First-principles data

Formula & Symmetry & Theory & Phonon contribution to the Helmholtz free energy (T = 50 K) [meV atom⁻¹] & Phonon contribution to the Helmholtz free energy (T = 100 K) [meV atom⁻¹] & Phonon contribution to the Helmholtz free energy (T = 200 K) [meV atom⁻¹] & Phonon contribution to the Helmholtz free energy (T = 298 K) [meV atom⁻¹] & Phonon contribution to the Helmholtz free energy (T = 600 K) [meV atom⁻¹] & Phonon contribution to the Helmholtz free energy (T = 1000 K) [meV atom⁻¹] \\
\hline
ZrTiAs & I4/mmm & r²SCAN & 37 & 35 & 21 & -3 & -120 & -333 \\
Y2MoO6 & I41/acd & r²SCAN & 67 & 65 & 56 & 38 & -51 & -223 \\